First-principles data

compound  space group  functional  result
Hf3ScTi4P4  I4mm  PBEsol  volume of the unit cell 376.5 Å³; number of atoms in the cell 24
Sc3AlO6  Ia-3  r2SCANh  volume of the unit cell (Z = 8) 880.8 Å³; volume per atom 11.01 Å³